Simulation summary

- Ba5V3O12F (space group P63/m), at 300 K: r²SCAN median free path (heat carriers) 30 nm, median speed (heat carriers) 2.2 km/s, median lifetime (heat carriers) 9.4 ps
- 3R-copper aluminum dioxide, 300 K: r²SCAN median free path (heat carriers) 84 nm, median speed (heat carriers) 5.1 km/s, median lifetime (heat carriers) 15 ps